Simulation summary

trigonal CdSb2O6 [P-31m], at 300 K | DFT (r2SCAN) | median group velocity of heat-carrying phonons along the direction of lowest thermal conductivity 1.6 km s⁻¹ | median relaxation time of heat-carrying phonons along the lowest-κ direction 15 ps
triclinic NH4ZnBr3 [P1] | r2SCAN+rVV10 | enthalpy of formation -0.7 eV/atom
rhombohedral YZr6Sn4 [R-3m] | DFT (r2SCAN) | plasma energy ħω_p 3.07 eV | RMS Fermi velocity 3.23 ×10⁵ m/s | ρλ 17.7 ×10⁻¹⁶ Ω m² | minimum plasma frequency 1.87 eV | ωp,max 3.51 eV | product of resistivity and electron mean free path along the most favourable axis 13.9 ×10⁻¹⁶ Ω m²
Li4Sr3As2P2 [Immm] | DFT (r2SCAN) | average electron effective mass 0.56 m0